Q: What does HSE06 give for MgPd2Ag in P4/mmm?
A: The volume of the conventional unit cell (4 atoms) is 63.90 Å³.

Q: What does r2SCAN give for Co2P in I4/mmm?
A: The volume of the conventional unit cell (6 atoms) is 66.57 Å³ and the volume per atom is 11.10 Å³.

Task: estimate the r2SCAN+D3(BJ)-ATM result for Sb4O2S2TeSe in Cm.
Answer: volume of the conventional unit cell (Z = 2) 481.7 Å³

Q: What does SevenNet-0 (machine-learned potential) give for ordered Mg0.5Zn0.5SiO3 in R3?
A: The volume of the conventional unit cell (hexagonal axes, 30 atoms) is 275.8 Å³ and the volume per atom is 9.192 Å³.

Task: estimate the SCAN+rVV10 result for Na2Hg2CaBi2 in R-3m.
Answer: volume of the conventional unit cell (hexagonal axes, Z = 3) 605.1 Å³

Q: What does r2SCAN give for Nb2W in I4/mmm?
A: The volume of the conventional unit cell is 103.3 Å³ and the number of formula units Z is 2.

Q: What does r2SCAN give for GeSiC in P3m1?
A: The volume of the conventional unit cell (6 atoms) is 96.78 Å³.

Task: estimate the PET-OMat-S+D3(BJ) (machine-learned potential) result for ordered LiCl0.5I0.5 in I-42d.
Answer: volume of the conventional unit cell 395.6 Å³ and number of atoms in the cell 16

Q: What does PET-OMat-S (machine-learned potential) give for Ga3SbSeTe5 in Cm?
A: The volume of the conventional unit cell is 631.5 Å³ and the number of atoms in the cell is 20.

Task: estimate the r2SCAN result for TlAlF4 in P4/mmm.
Answer: volume of the conventional unit cell (Z = 1) 83.82 Å³

Q: What does r2SCAN give for Sr3N2 in R-3c?
A: The volume of the conventional unit cell (hexagonal axes, 30 atoms) is 676.0 Å³ and the volume per atom is 22.53 Å³.

Task: estimate the PBE result for KCrI3 in Pnma.
Answer: volume of the conventional unit cell 733.4 Å³ and number of atoms in the cell 20

Q: What does r2SCAN give for ScMg2 in Cmcm?
A: The volume of the conventional unit cell (12 atoms) is 280.2 Å³ and the volume per atom is 23.35 Å³.

Task: estimate the MACE-MPA-0 (machine-learned potential) result for Cs2NaCuO2 in C2/m.
Answer: volume of the conventional unit cell 370.6 Å³ and number of formula units Z 2

Task: estimate the rev-vdW-DF2 result for BeICl in Cmmm.
Answer: volume of the conventional unit cell (12 atoms) 329.8 Å³

Q: What does r2SCAN+rVV10 give for C6H3Br3N2 in Pca21?
A: The volume of the conventional unit cell (Z = 4) is 835.0 Å³ and the volume per atom is 14.91 Å³.

Q: What does r2SCAN give for Ca2WAl in Pmma?
A: The volume of the conventional unit cell (80 atoms) is 2352 Å³.

Task: estimate the r2SCAN+rVV10 result for LaCoSb2 in P4/nmm.
Answer: volume of the conventional unit cell 195.2 Å³, number of atoms in the cell 8 and volume per atom 24.40 Å³

Q: What does r2SCAN give for CuAuAg4 in C2/m?
A: The volume of the conventional unit cell is 197.1 Å³, the number of atoms in the cell is 12 and the volume per atom is 16.43 Å³.

Task: estimate the PET-OMAD-S (machine-learned potential) result for CuC6 in P6/mmm.
Answer: volume of the conventional unit cell 59.97 Å³ and number of formula units Z 1

Q: What does LDA give for AgGaSeS in I212121?
A: The volume of the conventional unit cell (16 atoms) is 352.1 Å³.

Q: What does r2SCAN give for CoRh5Ga6 in Immm?
A: The volume of the conventional unit cell (24 atoms) is 319.4 Å³ and the volume per atom is 13.31 Å³.

Task: estimate the r2SCAN result for CaY4N4 in R3m.
Answer: volume of the conventional unit cell (hexagonal axes) 460.9 Å³ and number of formula units Z 3

Q: What does r2SCAN+rVV10 give for ordered Cs0.5Rb0.5Pb in I41/acd?
A: The volume of the conventional unit cell is 2857 Å³ and the number of atoms in the cell is 64.

Q: What does LDA give for PbSi2 in P2/m?
A: The volume of the conventional unit cell (12 atoms) is 294.1 Å³.

Task: estimate the r2SCANh result for Li3ZnAlS4 in C2221.
Answer: volume of the conventional unit cell 668.2 Å³ and number of atoms in the cell 36

Task: estimate the r2SCAN result for B4P2AsSb in R3m.
Answer: volume of the conventional unit cell (hexagonal axes) 329.3 Å³ and number of formula units Z 3

Q: What does AM05 give for ZnGa2Se4 in P-42m?
A: The volume of the conventional unit cell is 166.4 Å³ and the number of formula units Z is 1.

Q: What does PBEsol give for Ag2CuAl5 in Cmmm?
A: The volume of the conventional unit cell (Z = 2) is 248.6 Å³.

Q: What does vdW-DF-cx give for SnSc2Te4 in I-4m2?
A: The volume of the conventional unit cell (Z = 2) is 429.8 Å³.

Task: estimate the r2SCAN+rVV10 result for tetragonal AgInSe2.
Answer: volume of the conventional unit cell (16 atoms) 442.4 Å³

Task: estimate the PBEsol result for rock-salt SnAs in Fm-3m.
Answer: volume of the conventional unit cell (Z = 4) 186.9 Å³ and volume per atom 23.36 Å³